DFT results

r2SCAN gives the lead gallium niobium oxide Pb₂GaNbO₆ [#160] a unit cell volume (hexagonal axes, 120 atoms) of 1534 Å³.
PBE predicts that AlGa3O6 [Cm] has a unit cell volume of 213.4 Å³, a number of atoms in the cell of 20 and a volume per atom of 10.67 Å³.
r2SCAN predicts that Cs4Ag2Te3 [Fmm2] has a unit cell volume (Z = 4) of 1863 Å³.
HSEsol predicts that the strontium iridium oxide SrIrO₃ [#63] has a unit cell volume (Z = 4) of 237.6 Å³.